With DFT-r2SCAN, we obtain for Ba₉In₃O₂ (#164) (remark: the magnetic order is undecided) a magnetic moment of 0.16 μB per atom.